[r²SCAN] ScTiCoRu in F-43m: volume = 14.8 Å³ per atom
[r²SCAN] Pb3GeS2Se2 in Cmmm: volume = 26.3 Å³ per atom
[r²SCAN] SiZrTi2O8 in P422: volume = 9.6 Å³ per atom
[r²SCAN] PdMnLaGe2 in I-4m2: volume = 19.6 Å³ per atom